First-principles data

FeF2 [Pbca], start: HSE06 by spin-polarised G₀W₀@HSE06 (with PBE+U's spin-orbit coupling added) -> band gap by G0W0 from HSE06 with spin-orbit coupling 5.58 eV, splitting of the conduction edge between the spins by G0W0 from HSE06 with spin-orbit coupling 0.00 eV, margin from the conduction edge up to the lowest empty d level by G0W0 from HSE06 with spin-orbit coupling 1.56 eV